Computed values

cubic Rb3Tm2Cu4Br13 in Pn-3 was studied in r2SCAN+rVV10, where its distance to the next valence band equals 0.00 eV.
ThS2 in Fm-3m was studied in r2SCAN, where its distance to the next valence band equals 0.29 eV.
Within r2SCAN+rVV10, hexagonal AgBiSeS in P63mc is found to have a distance to the next valence band of 0.00 eV.
rhombohedral Rb4MgAs2 in R-3m was studied in r2SCAN+rVV10, where its distance to the next valence band equals 0.19 eV.